- RuAl6 (R-3): PET-MAD-S 1.6 (machine-learned potential) volume of the unit cell (hexagonal axes, 21 atoms) 306.0 Å³
- HfSeTe (I2_12_12_1): HSE06 volume of the unit cell 459.6 Å³, number of atoms in the cell 12, volume per atom 38.30 Å³
- Mo2Sn3Ge (Fmm2): PBEsol volume of the unit cell 464.4 Å³, number of formula units Z 4, volume per atom 19.35 Å³
- Cs3SbBr6 (Fm-3m): r2SCAN+rVV10 volume of the unit cell 1806 Å³, number of atoms in the cell 40, volume per atom 45.14 Å³
- TaWZr2C4 (P2/m): HSE06 volume of the unit cell 92.56 Å³, number of formula units Z 1
- Pb5Se3Te2 (C2/m): r²SCAN volume of the unit cell 631.0 Å³, number of formula units Z 2
- B1 HfN: optB86b-vdW volume of the unit cell 92.07 Å³, number of formula units Z 4
- HfZrSeS5 (Pm): optB86b-vdW volume of the unit cell 169.1 Å³, number of atoms in the cell 8, volume per atom 21.14 Å³
- Sb7O5F11 (C2): PBEsol volume of the unit cell 673.5 Å³, number of formula units Z 2
- almandine (Fe3Al2Si3O12): revPBE+D3 (remark: D3 may have made this false) volume of the unit cell (160 atoms) 1536 Å³
- Si2HCl5 (P2_1/c): PET-OMAD-S+D3(BJ) (machine-learned potential) volume of the unit cell (Z = 4) 778.3 Å³
- Ti3Ta2Ru4Cu (P4mm): MACE-MPA-0 (machine-learned potential) volume of the unit cell 150.5 Å³, number of formula units Z 1